Ca2HfZrP4 (P2/m, no. 10) by r2SCAN → unit cell volume 168.9 Å³, number of atoms in the cell 8
Ra2HgSn (Amm2, no. 38) by r2SCAN → unit cell volume 340.0 Å³, number of atoms in the cell 8
AgH2AlCO5 (Imma, no. 74) by PBE+D3(BJ) → unit cell volume (40 atoms) 408.5 Å³
SrTaCu2As3 (P21/c, no. 14) by r2SCAN → unit cell volume 634.2 Å³, number of formula units Z 4